Simulation summary

Crystal, Symmetry, Method, Remark, Result
KIF6 (potassium hexafluoroiodate), R-3, rMS-RPBEl, doubtful: this method may have relaxed the cell to another structure than the given one, "cell volume (hexagonal axes, Z = 3) 486.4 Å³"
Ta2VN3, P-62c, r2SCAN-L, -, cell volume 129.7 Å³; number of formula units Z 2
TiAgSn, F-43m, PET-OMat-S (machine-learned potential), not the ground state, cell volume V 257.3 Å³; number of atoms in the cell 12
In2GaAlSbAs3, Pmm2, GGA-PBEsol, -, unit cell volume 214.1 Å³; number of formula units Z 1